tetragonal MoNbO4 (#113) by vdW-DF2 -> cell volume V 146.6 Å³, number of atoms in the cell 12
orthorhombic MnCoPd3Cu3 (#25) by DFT-PBE -> unit cell volume 108.6 Å³, number of formula units Z 1, volume per atom 13.57 Å³
C2H5F6N2Sb (P21/c) by r2SCAN+rVV10 -> conventional cell volume 676.5 Å³, number of atoms in the cell 64
orthorhombic LiBi3O4Br2 (#38) by DFT-r2SCAN -> volume of the unit cell (20 atoms) 384.0 Å³, volume per atom 19.20 Å³